Formula & Symmetry & Method & abs. cross section per particle volume (small sphere in water, 400–700 nm) [μm²/μm³] & abs. cross section per particle volume (small sphere in water, 700–1350 nm) [μm²/μm³] \\
\hline
NbPd$_5$Al & P4/mmm, tetragonal & DFT (r2SCAN) & 7.7 & 3.0 \\
Ca$_3$Pd$_2$Sb$_4$ & C2/m, monoclinic & r²SCAN+rVV10 & 16 & 5.7 \\
VRh$_4$Pt$_3$ & I4/mmm, tetragonal & DFT (r2SCAN) & 7.1 & 1.7 \\
Au2AlBi & R-3m & DFT (r2SCAN) & 11 & 3.3 \\
YGaSi & Imma & DFT (r2SCAN) & 15 & 4.2 \\
SrMg$_2$PtSn & I4mm, tetragonal & DFT (r2SCAN) & 21 & 6.3 \\
V3Al2C & P4132 & DFT (r2SCAN) & 13 & 4.7 \\
PuNi & Cmcm, orthorhombic & DFT (r2SCAN) & 13 & 4.4 \\
La$_2$Ir$_2$Ge & C2/c, monoclinic & DFT (r2SCAN) & 12 & 4.9 \\
Ni$_5$Zn$_2$GaB$_2$ & P4/mbm, tetragonal & DFT (r2SCAN) & 24 & 5.3 \\
Sr$_2$MgAg$_3$ & Fmmm, orthorhombic & DFT (r2SCAN) & 34 & 7.1 \\
Ca2Co3Ir2B4 & Fmmm & DFT (r2SCAN) & 18 & 4.7 \\